First-principles data

* V2CrFe [#225]: r²SCAN interband ε2 (3 eV) 19, interband ε2 (5 eV) 11